{"formula": "B2BaO13S3", "sg": "Pnma", "case": "at 300 kelvin", "xc": "DFT-r2SCAN", "3rd-order/2nd-order force ratio in percent for thermal displacements with classical statistics": 13}